At the PBEsol level, CdAs2 (space group I4122) shows a lowest Γ-point phonon frequency excluding acoustic modes (imaginary reported as negative) of 49.94 cm^-1, a mean linear thermal expansivity at 300 K of 7.243 ×10⁻⁶ K⁻¹, a Grüneisen parameter at 300 K of 0.593, a Cp at 300 K of 71.67 J/(mol K) and an entropy S at T = 298.15 K of 120.27 J/(mol K). In experiments on PtSe2 (Cd(OH)2 type, P-3m1), the linear thermal expansion coefficient is 20 10⁻⁶/K (powder, along c, 293 to 556 K, high-temperature X-ray diffraction). At the PBEsol level, cubic platinum(IV) selenide (PtSe2) (space group Fd-3m, no. 227) shows a lowest Γ-point phonon frequency excluding acoustic modes (imaginary reported as negative) of 66.87 cm^-1, a mean linear thermal expansivity at 300 K of 3.559 ×10⁻⁶ K⁻¹, a Grüneisen parameter at 300 K of 0.279, a Cp at 300 K of 70.71 J/(mol K) and an entropy S at T = 298.15 K of 102.63 J/(mol K). At the PET-OMAD-S (machine-learned potential) level, tetragonal ordered GaP0.4As0.6 (space group I-4m2, no. 119) shows a lowest Γ-point phonon frequency excluding acoustic modes (imaginary reported as negative) of 59.85 cm^-1, a mean linear thermal expansivity at 300 K of 4.873 ×10⁻⁶ K⁻¹, a Grüneisen parameter at 300 K of 0.576, a Cp at 300 K of 45.74 J/(mol K) and an entropy S at T = 298.15 K of 63.76 J/(mol K). At the r2SCAN level, cubic Ba2ScSbO6 (space group Fm-3m, no. 225) shows a lowest Γ-point phonon frequency excluding acoustic modes (imaginary reported as negative) of 120.0 cm^-1, a mean linear thermal expansivity at 300 K of 8.026 ×10⁻⁶ K⁻¹, a Grüneisen parameter at 300 K of 1.556, a Cp at 300 K of 203.6 J/(mol K) and an entropy S at T = 298.15 K of 220.0 J/(mol K). According to r2SCAN, MgCdO2 (space group I-42d) has a lowest Γ-point phonon frequency excluding acoustic modes (imaginary reported as negative) of 101.9 cm^-1, a mean linear thermal expansivity at 300 K of 3.207 ×10⁻⁶ K⁻¹, a Grüneisen parameter at 300 K of 0.480, a Cp at 300 K of 78.44 J/(mol K) and an entropy S at T = 298.15 K of 86.60 J/(mol K). At the PBEsol level, rhombohedral ordered AlAs0.5Sb0.5 (space group R-3m, no. 166) shows a lowest Γ-point phonon frequency excluding acoustic modes (imaginary reported as negative) of 97.16 cm^-1, a mean linear thermal expansivity at 300 K of 15.13 ×10⁻⁶ K⁻¹, a linear thermal expansion coefficient perpendicular to the c axis at 300 K of 15.36 ×10⁻⁶ K⁻¹, a CTE ∥ c at 300 K of 14.66 ×10⁻⁶ K⁻¹, a Grüneisen parameter at 300 K of 1.812 and a Cp at 300 K of 49.00 J/(mol K). According to PBEsol, orthorhombic MgCd2S3 (space group Immm, no. 71) has a lowest Γ-point phonon frequency excluding acoustic modes (imaginary reported as negative) of 77.49 cm^-1, a mean linear thermal expansivity at 300 K of 16.65 ×10⁻⁶ K⁻¹, a Grüneisen parameter at 300 K of 2.021, a Cp at 300 K of 145.14 J/(mol K) and an entropy S at T = 298.15 K of 206.40 J/(mol K). At the PET-OMAD-S (machine-learned potential) level, Ba2AlTaO6 (space group P4/mmm) shows a lowest Γ-point phonon frequency excluding acoustic modes (imaginary reported as negative) of 104.6 cm^-1, a mean linear thermal expansivity at 300 K of 10.74 ×10⁻⁶ K⁻¹, a Grüneisen parameter at 300 K of 1.989, a Cp at 300 K of 206.1 J/(mol K) and an entropy S at T = 298.15 K of 216.5 J/(mol K).